| crystal | method | remark | work of separation [J/m2] |
|---|---|---|---|
| Ni2In3(0001) (P-3m1) on top of BN(0001) (P63/mmc) | r2SCAN+rVV10 | this method failed a lab check: work of separation | 0.342 |